Cu₂GaZr (space group No. 225) by r2SCAN+SOC → cell volume (Z = 4) 236.0 Å³
FeNi₂Si₃ (space group No. 164) by r2SCAN → cell volume 64.92 Å³, number of atoms in the cell 6